Calculated properties

r2SCAN+D3(BJ)-ATM gives Na2H2Cl3F (Pm) (remark: doubtful: the cell and its end members may not have kept one structure) an energy of mixing from NaHF2 and NaHCl2 in the Pnnm structure of 21.62 meV/atom.